DFT results

Compound; Symmetry; Method; Highest phonon frequency ω_max [cm-1]; ω_LO,max at Γ [cm-1]; Average phonon frequency ⟨ω⟩ [cm-1]; Debye temperature from the mean phonon frequency [K]; Widest gap in the phonon density of states [cm-1]; E_ZPE [meV per atom]
GaRhS3 (gallium rhodium sulfide); Pnma; r²SCAN; 417; 417; 249; 478; 16; 46.3
Al4CON2; I-42m; r²SCAN; 945; 945; 504; 967; 42; 93.8